Crystal	Space group	System	Theory	First-shell Sb bond distance (max.) [Å]	(V − V_0)/V_0 [%]
SbNS2Cl6	Immm	at 6 GPa	HSE06+D3	2.358	-23.22